{"formula": "orthorhombic CrTi2TaC4", "sg": "Cmmm, no. 65", "xc": "MACE-MPA-0 (machine-learned potential)", "volume of the conventional unit cell (Z = 2) [Å³]": 158.4}
{"formula": "orthorhombic LaNi2Au3Sb4", "sg": "Amm2, no. 38", "xc": "r2SCAN+rVV10", "volume of the conventional unit cell [Å³]": 434.2, "number of atoms in the cell": 20, "volume per atom [Å³]": 21.71}